Computed values

Compound & Symmetry & Functional & Remark & Result \\
\hline
TaRhCu & Imm2 & r2SCAN & - & density 13.41 g/cm3; energy above the lowest-energy combination of other phases 21 meV atom⁻¹; energy of cohesion 6.10 eV atom⁻¹; total density of states (TDOS) at E_F 0.58 per eV per atom \\
K4Na2TeO6 & No. 14 & r2SCAN & - & density 3.54 g/cm3; energy above the lowest-energy combination of other phases -27 meV atom⁻¹; energy of cohesion 3.51 eV atom⁻¹ \\
Cs2TeS3 & No. 14 & r2SCAN+rVV10 & - & density 3.74 g/cm3 \\
a-Al38Hf3.3O48.7N10 & - & r2SCAN+rVV10 & a learned potential made the glass & density 3.857 g/cm3; Young's modulus 183.525 GPa; mean cation coordination number 4.601; average bond length 1.857 Å; formation energy per atom -2.901 eV atom⁻¹ \\
RuV2O6 & No. 14 & r2SCAN+U+rVV10 & - & density 5.47 g/cm3; energy above the lowest-energy combination of other phases 11 meV atom⁻¹ \\
TiAlP metallic glass (atomic ratio Ti:Al:P = 65:17:18) & - & r2SCAN & a learned potential made the glass & density 4.295 g/cm3; mean coordination 11.833; average bond length 2.829 Å; formation energy per atom -0.576 eV atom⁻¹ \\
LaAgOSe & P4/nmm & r2SCAN & - & density 7.07 g/cm3; energy above the lowest-energy combination of other phases -46 meV atom⁻¹; energy of cohesion 5.26 eV atom⁻¹ \\
RbFeCl4 & Pnma & r2SCAN+U+rVV10 & - & density 2.64 g/cm3 \\